MACE-MPA-0 (machine-learned potential) run on Co2U (Fd-3m) finished: unit cell volume (24 atoms) = 332.9 Å³, volume per atom = 13.87 Å³